Calculated properties

We ran r2SCAN+rVV10 on Ac3 Ag1 As4 Mg1 [R3m] and found that its cell volume per atom is 28.6 Å³ per atom.

When Cs1 N6 Rb1 [I422] is calculated with r2SCAN, the d_NN(N–N) is 1.18 angstrom, the shortest Cs–N bond length is 3.20 angstrom and the shortest Rb–N bond length is 3.20 angstrom.